| compound | symmetry | case | functional | result |
|---|---|---|---|---|
| Zr₂S | P6₃/mmc, No. 194 | - | PET-OMAD-S (machine-learned potential) | volume 19.7 Å³ per atom |
| Al6Si5 | R-3c | -2.4% biaxial strain in the (0001) plane | DFT-PBEsol | lowest optical phonon at the zone centre (negative if imaginary) 51.36 cm⁻¹ |